Simulation summary

triclinic AlBrI2 (space group P-1)
functional: LDA
lowest zone-center optical phonon frequency (negative if imaginary): 22.44 cm⁻¹

tetragonal BaFeNiAs2 (space group I-4m2), (001) facet, outermost layer half a plane of Ba, subsurface As
functional: r2SCAN
direction-averaged surface stress (tensile positive): 0.6 N/m

monoclinic ZrCuZn3 (space group P21/m)
functional: r2SCAN
elastic tensor component C46: 2.2 GPa

TiVMo4 (space group C2/m)
functional: r2SCAN
remark: metallic, and in good metals electrons carry most of the heat
ratio of bulk modulus to shear modulus: 2.40
longitudinal sound velocity: 6.29 km s⁻¹
transverse elastic wave velocity vt: 3.26 km s⁻¹
mean acoustic wave velocity: 3.65 km s⁻¹
Debye temperature: 439 K
amorphous limit of the lattice thermal conductivity: 1.2 W/(m·K)

tetragonal InAlP2 (space group P-4m2)
functional: GW (G₀W₀@r2SCAN)
theoretical E_gap: 2.45 eV
observed: Al0.5In0.5P (alloy, F-43m): smallest direct gap 2.61 eV (film, 6e+17 carriers per cm³, p-type cladding layer in laser structure, photoreflectance)

trigonal Hf2NbC3 (space group P-3m1), (0001) facet, outermost layer half a plane of Nb, subsurface C
functional: r2SCAN
direction-averaged surface stress (tensile positive): -2.0 N/m

hexagonal TiMoGaC (space group P-6m2)
functional: r2SCAN
wavelength of the dip in R(λ): 530 nm
dip reflectivity R_dip: 45 %

BaAg2PdF6 (space group C2/m), O on F's site, site 8j at 0.08 0.26 0.37, in the growth that favours it most
functional: r2SCAN with HSE06 band edges
defect formation energy with EF halfway between the VBM and CBM: 1.19 eV

orthorhombic GdScO3
functional: r2SCAN
single-axis rms displacement u_rms (Gd, 298 K): 0.071 angstrom
single-axis rms displacement u_rms (Sc, 298 K): 0.062 angstrom
single-axis rms displacement u_rms (O, 298 K): 0.081 angstrom

SiGe(110)/NaO(10-10)
functional: r2SCAN+rVV10
ideal work of separation (W_sep): 2.03 J m⁻²
closest atomic contact across the interface: 1.63 angstrom
interface dipole potential: 2.72 eV

F-43m YPtSb(110) on Fd-3m Ag2MoO4(110)
functional: r2SCAN+rVV10
ideal work of separation (W_sep): 2.05 J m⁻²
closest atomic contact across the interface: 2.23 angstrom
interface dipole potential: -1.41 eV

monoclinic AlNbO4 (space group C2/m), holes
functional: HSE06 + spin-orbit coupling
S (900 K, doping 1e+18 cm⁻³): 855 μV K⁻¹
S (900 K, doping 1e+19 cm⁻³): 657 μV K⁻¹
S (900 K, doping 1e+20 cm⁻³): 459 μV K⁻¹
S (900 K, doping 1e+21 cm⁻³): 263 μV K⁻¹